Crystal & Space group & Case & Method & Remark & Result \\
\hline
rubidium tantalum vanadium oxide (Rb$_{6}$Ta$_{5}$V$_{5}$O$_{28}$) & Pm, no. 6 & - & r²SCAN & - & heat of formation -2.75 eV per atom \\
cadmium indium iodide (CdInI$_{3}$) & Pmma, no. 51 & - & optB88-vdW & - & theoretical electronic band gap 1.82 eV \\
lanthanum nickel indium sulfide (La$_{3}$NiInS$_{7}$) & P6$_{3}$, no. 173 & temperature: 600 K & r²SCAN & - & κ$_{L}$ 0.74 W/m-K; lattice thermal conductivity κ$_{l}$ in the absence of isotopic disorder 0.74 W/m-K; lattice thermal conductivity at a crystallite size of 100 nm 0.64 W/m-K; thermal diffusivity due to phonons 0.43 mm²/s; C$_{V}$ 1.72 MJ/(m³ K); heat-capacity-weighted anharmonic phonon linewidth as a percentage of frequency 6.3 \\
rubidium manganese vanadium iodide (RbMnVI$_{6}$) & C2, no. 5 & - & r2SCAN+U+rVV10 & - & volume 41.1 Å^3/atom \\
CaGeP$_{2}$O$_{8}$ & C2/m, no. 12 & (101)-oriented surface, 2 O termination above 2 O and P, from the bulk band edges & HSE & - & conduction band minimum below the vacuum level 2.50 eV \\
Co-Pt-Ni-Al compound Co$_{2}$PtNi$_{2}$Al$_{5}$ & Amm2, no. 38 & - & GGA-PBEsol & - & DOS near E$_{F}$ (about ±0.2 eV) 0.519 states/eV per atom; spin polarisation in the vicinity of the Fermi level 1.01 %; maximum local spin moment 0.211 μB \\
lanthanum cobalt oxide (LaCoO$_{3}$) & C2/c, no. 15 & - & r2SCAN+U & - & hole band mass in a direction inclined at 6° to [100] 1.7 m_0; hole effective mass at 6° from the c* axis 3.4 m_0; m*$_{h}$,b 12 m_0 \\
Sc$_{6}$SeO$_{12}$ & R$\bar{3}$, no. 148 & - & r²SCAN & - & volume 10.9 Å^3/atom \\
tungstenite (WS$_{2}$) & P6$_{3}$/mmc, no. 194 & S$_{\mathrm{W}}$ defect, in the growth regime where the defect forms most readily & r2SCAN+rVV10 with HSE06 band edges & - & formation energy for E$_{F}$ in the middle of the band gap 3.39 eV \\
thallium cerium telluride (Tl$_{4}$CeTe$_{4}$) & C2/m, no. 12 & - & r2SCAN+rVV10 & - & m*$_{h}$,b 0.41 m_0; hole band mass in a direction inclined at 19° to [100] 1.0 m_0; hole effective mass at 19° from the c* axis 6.6 m_0 \\
CsHF & C2/m, no. 12 & V$_{\mathrm{H}}^{×}$ defect, supercell of 24 atoms & r²SCAN & - & total magnetic moment per cell 1 μB; maximum local spin moment 0.035 μB \\
La2NCl3 & Ibam & holes & r2SCAN+SOC & - & absolute Seebeck coefficient S(T = 900 K) at doping level N = 1e+18 cm⁻³ 810 μV K⁻¹; absolute Seebeck coefficient S(T = 900 K) at doping level N = 1e+19 cm⁻³ 611 μV K⁻¹; absolute Seebeck coefficient S(T = 900 K) at doping level N = 1e+20 cm⁻³ 414 μV K⁻¹; absolute Seebeck coefficient S(T = 900 K) at doping level N = 1e+21 cm⁻³ 223 μV K⁻¹ \\
CdCaSiS$_{4}$ & Ama2, no. 40 & - & TASK & - & theoretical offset of the lowest direct gap above the band gap from the TASK meta-GGA 0.43 eV \\
PtSn$_{2}$S$_{3}$Te$_{3}$ & P3m1, no. 156 & - & r2SCAN-L & - & DOS near E$_{F}$ (about ±0.2 eV) 0.216 states/eV per atom \\
Al$_{6}$PAs$_{3}$Sb$_{2}$ & P3m1, no. 156 & V$_{\mathrm{Sb}}^{×}$ defect (site 1 of 2), supercell of 48 atoms & AM05 & doubtful: the moment doesn't fit the electron count, so bands are partly filled on this k-mesh & total magnetic moment per cell 0.824 μB; maximum local spin moment 0.062 μB \\
cesium mercury selenide (Cs$_{2}$HgSe$_{2}$) & Pbam, no. 55 & - & r2SCAN+rVV10 & - & m$_{h}$* (∥ c) 1.7 m_0; m$_{h}$* (∥ a) 6.6 m_0; m*$_{h}$,b 20 m_0 \\
zirconium titanium silicide (ZrTiSi) & I4/mmm, no. 139 & - & WC & - & DOS near E$_{F}$ (about ±0.2 eV) 0.943 states/eV per atom \\
CuTi$_{3}$V$_{2}$P$_{6}$O$_{24}$ & P1, no. 1 & - & r2SCAN+U & - & heat of formation -2.60 eV per atom \\
GaIn$_{2}$PSb$_{2}$ & I$\bar{4}$m2, no. 119 & (100)-oriented surface, film 10.9 angstroms in thickness & r²SCAN & - & mean nearest-neighbor separation 2.612 Å; slab thickness d between the centres of the outermost atoms 9.570 Å; shortest interatomic contact 2.519 Å \\
Pt-Zn compound PtZn & Pmmn, no. 59 & - & SCAN+rVV10 & - & DOS near E$_{F}$ (about ±0.2 eV) 0.291 states/eV per atom; average Fermi velocity 8.541 10⁵ m/s \\
Ba-Ni-In compound BaNi$_{2}$In & Pmma, no. 51 & - & r²SCAN & - & theoretical electronic band gap 0.00 eV \\
magnesium gallium rhodium oxide (MgGaRhO$_{4}$) & Imma, no. 74 & - & r2SCAN+SOC & The undoped crystal's own electrons and holes change the coefficient by 10 μV/K or more up to 10¹⁸ per cm³ at 900 K, and the second set's often at heavier doping and lower temperature too. Those values hang on the gap, and on giving electrons and holes the same relaxation time. r2SCAN usually makes a gap too narrow. HSE06 gives these bands a gap of 2.60 eV & intrinsic S$_{aa}$(600 K) -623 μV K⁻¹; intrinsic S$_{aa}$(900 K) -487 μV K⁻¹; intrinsic Seebeck coefficient along the b axis at 600 K -547 μV K⁻¹; intrinsic Seebeck coefficient along the b axis at 900 K -416 μV K⁻¹; intrinsic Seebeck coefficient along the c axis at 600 K -491 μV K⁻¹; intrinsic Seebeck coefficient along the c axis at 900 K -367 μV K⁻¹ \\
potassium neptunium titanium sulfide (K$_{3}$Np$_{2}$TiS$_{6}$) & C2/m, no. 12 & - & r²SCAN & - & Ti–S nearest-neighbor distance 2.59 Å; Np–S nearest-neighbor distance 2.80 Å; K–S nearest-neighbor distance 3.14 Å \\
MoO3 & P63 & - & r²SCAN & - & average QTAIM charge of Mo 2.84 e; average QTAIM charge of O -0.95 e \\
Ta-Nb compound Ta$_{7}$Nb$_{5}$ & Cmmm, no. 65 & - & r²SCAN & - & compression modulus 191 GPa \\
strontium lanthanum aluminum oxide (Sr$_{2}$LaAlO$_{5}$) & P2$_{1}$/m, no. 11 & spin polarisation off & r2SCAN+U & - & heat of formation -3.42 eV per atom \\
TiSe$_{2}$O$_{6}$ & P2$_{1}$/c, no. 14 & hole carriers & r2SCAN+SOC & - & peak τ-scaled power factor σS²/τ at room temperature 21 ×10¹⁰ W/(m K² s); peak τ-scaled power factor σS²/τ at 600 K 34 ×10¹⁰ W/(m K² s); peak τ-scaled power factor σS²/τ at 900 K 37 ×10¹⁰ W/(m K² s) \\
Ga$_{2}$MgGeN$_{4}$ & I$\bar{4}$2m, no. 121 & Al$_{\mathrm{Ge}}$ defect & r2SCAN with HSE06 band edges & further charges may be stable & E$_{ZPL}$ (electron capture, initial charge 0) 2.66 eV; reorganisation energy λ for electron capture by a centre of charge 0 0.56 eV; mean phonon energy of the q → q − 1 electron-capture transition with q = 0 65 meV; lower bound to the Huang-Rhys S factor for electron capture at a centre in charge state 0 8.6; classical energy barrier to non-radiative electron capture by the defect in charge state 0 1.96 eV; peak photon energy emitted if electron capture by the 0 charge state is radiative 2.10 eV \\
praseodymium silver antimonide (PrAgSb$_{2}$) & P4/nmm, no. 129 & - & r²SCAN & - & compression modulus 68 GPa \\
strontium cobalt uranium oxide (Sr$_{2}$CoUO$_{6}$) & P2$_{1}$/c, no. 14 & temperature: 300 K & r2SCAN+U & - & lattice thermal conductivity (κ$_{l}$) along [100] 3.2 W/m-K; phonon thermal conductivity along b 2.9 W/m-K; κ$_{L}$,c 3.2 W/m-K \\
CaAg2Al & R-3m & - & r²SCAN & - & optical absorption per unit volume of a small spherical particle in water between 400 and 700 nm 42 μm²/μm³; optical absorption per unit volume of a small spherical particle in water between 700 and 1350 nm 4.1 μm²/μm³ \\
non-crystalline SiTaO$_{x}$ (Si:Ta = 71:29) & - & - & a learned potential & - & mass density (ρ) 3.546 g cm⁻³; number density 62.949 atoms/nm³; mean coordination of the cations 4.327 \\